DFT results

According to r2SCAN+rVV10, braggite (Pt$_{3}$PdS$_{4}$) has a largest principal effective mass of holes of 10.37 mₑ, a splitting between the top two valence bands at the VBM of 0.00 eV, a minimum energy separation to the next conduction band for states near the CBM of 1.22 eV, a minimum splitting between the top two valence bands near the VBM of 0.00 eV and an average effective mass of the heavier carrier of 0.90 mₑ.

According to r²SCAN, CrSmS$_{3}$ (space group Pnma) has a largest principal effective mass of holes of 2.55 mₑ, a splitting between the top two valence bands at the VBM of 0.26 eV, a minimum energy separation to the next conduction band for states near the CBM of 0.40 eV, a minimum splitting between the top two valence bands near the VBM of 0.00 eV, an energy separation between the CBM and the opposite-spin conduction band edge of 0.00 eV and an energy separation between the VBM and the opposite-spin valence band edge of 0.00 eV.

At the r²SCAN level, La$_{5}$TlTe$_{8}$ (space group I$\bar{4}$) shows a largest principal effective mass of holes of 11.635 mₑ, a splitting between the top two valence bands at the VBM of 0.56 eV and a complexity factor N$_{v}$*K* for electrons of 0.8.